First-principles data

Within DFT-HSE06, Sn3IrBO3 (R3) is found to have a theoretical Eg of 1.87 eV.
Lu2MgTiO6 (P21/c) was studied in DFT-HSE06, where its theoretical Eg equals 5.01 eV.